Cu2Hg2N (space group No. 123) / PET-OMat-S (machine-learned potential) / volume of the unit cell (5 atoms): 87.94 Å³
Sn2Mo2S7Se (space group No. 156) / PBE+D3(BJ) / volume of the unit cell: 237.1 Å³ / number of formula units Z: 1 / volume per atom: 19.75 Å³
BAlP2 (space group No. 160) / DFT-PBEsol / volume of the unit cell (hexagonal axes): 189.7 Å³ / number of atoms in the cell: 12
Mn6PtAl2 (space group No. 189) / SCAN (remark: doubtful) / volume of the unit cell: 104.4 Å³ / number of formula units Z: 1 / volume per atom: 11.60 Å³
Zr2CN (space group No. 156) / MACE-MPA-0 (machine-learned potential) / volume of the unit cell: 152.0 Å³ / number of atoms in the cell: 12 / volume per atom: 12.67 Å³
Sc3Co3Ga8 (space group No. 71) / DFT-r2SCAN / volume of the unit cell (Z = 2): 437.9 Å³
Pd2AuIn4 (space group No. 12) / DFT-r2SCAN / volume of the unit cell: 301.9 Å³ / number of atoms in the cell: 14 / volume per atom: 21.56 Å³
Ba5Pt2AlO11 (space group No. 62) / DFT-r2SCAN / volume of the unit cell (76 atoms): 1214 Å³